Simulation summary

1. silicon carbide in P3m1, #156, Al on the C site (AlC), Wyckoff 1c, x = 2/3, y = 1/3, z = 0.95: r2SCAN with HSE06 band edges number of unpaired electrons in the +2 charge state 3, number of unpaired electrons in the +1 charge state 2, number of unpaired electrons in the 0 charge state 1, number of unpaired electrons in the -1 charge state 0.00
2. antifluorite lithium oxide, O vacancy (VO): r2SCAN with HSE06 band edges (remark: further charges may be stable) number of unpaired electrons in the +2 charge state 0.00, number of unpaired electrons in the +1 charge state 1, number of unpaired electrons in the 0 charge state 0.00